Q: What does r²SCAN+U give for MgMnScO4 (R3m) (remark: the magnetic order is undecided)?
A: The magnetic moment is 1.3 μB/formula unit.

Q: What does r²SCAN+rVV10 give for Ni2Cu4InSb (P-4m2)?
A: The magnetic moment is 0.00 μB/formula unit.

Q: What does MGGAC give for La2FeZnO6 (R-3) (remark: other calculations of this phase find no net moment)?
A: The magnetic moment is 4.00 μB/formula unit.

Task: estimate the r²SCAN+U result for Ag3CuO2 (R-3m).
Answer: magnetic moment 0.00 μB/formula unit

Q: What does r²SCAN+rVV10 give for CuInI4 (I-4)?
A: The magnetic moment is 0.00 μB/formula unit.

Task: estimate the r²SCAN+rVV10 result for Au2Sb2TeSe (P-1).
Answer: magnetic moment 0.00 μB/formula unit

Task: estimate the r²SCAN+rVV10 result for BaGeOS2 (Ama2).
Answer: magnetic moment 0.00 μB/formula unit

Task: estimate the r2SCAN meta-GGA result for CaSiF6 (calcium silicofluoride) (P63/m).
Answer: magnetic moment 0.00 μB/formula unit

Task: estimate the AM05 result for Sr2FeWSe6 (Fm-3m) (remark: another spin order may be lower).
Answer: magnetic moment 3.99 μB/formula unit

Q: What does r²SCAN+rVV10 give for La5Al2Se2 (Cmce)?
A: The magnetic moment is 0.82 μB/formula unit.

Task: estimate the r2SCAN meta-GGA result for Ca2GaGeN (P21/m).
Answer: magnetic moment 0.00 μB/formula unit

Task: estimate the r2SCAN meta-GGA result for La6BiO12 (R-3).
Answer: magnetic moment 1.00 μB/formula unit

Q: What does r²SCAN+rVV10 give for BiSbOS2 (P4/nmm)?
A: The magnetic moment is 0.00 μB/formula unit.

Task: estimate the DFT (PBEsol) result for Ti2Nb2V3Zn5 (P-6m2).
Answer: magnetic moment 0.00 μB/formula unit

Q: What does r²SCAN+D4 give for SbSBr3Cl6 (R-3m)?
A: The magnetic moment is 0.00 μB/formula unit.

Task: estimate the r2SCAN meta-GGA result for Bi2SiO5 (bismuth metasilicate) (P-1).
Answer: magnetic moment 0.00 μB/formula unit

Task: estimate the r2SCAN meta-GGA result for HgCd3 (P63/mmc).
Answer: magnetic moment 0.00 μB/formula unit

Task: estimate the r2SCAN meta-GGA result for MnCrS2 (P-4m2).
Answer: magnetic moment 1.0 μB/formula unit

Q: What does HSE06 hybrid DFT give for BaZn3(NH2)3F5 (P1)?
A: The magnetic moment is 0.00 μB/formula unit.

Q: What does r²SCAN+rVV10 give for Tl2VO4(AsO4) (Amm2)?
A: The magnetic moment is 0.00 μB/formula unit.

Q: What does DFT (PBEsol) give for Mg2CoZn2Cd (C2/m)?
A: The magnetic moment is 0.36 μB/formula unit.

Q: What does r2SCAN meta-GGA give for beta-BaCu4S3?
A: The magnetic moment is 0.00 μB/formula unit.

Q: What does r²SCAN+rVV10 give for ScTiSb (I4/mmm)?
A: The magnetic moment is 0.00 μB/formula unit.

Task: estimate the DFT (PBEsol) result for NiRhF6 (P312) (remark: doubtful: the smearing may have much effect on the result).
Answer: magnetic moment 2.86 μB/formula unit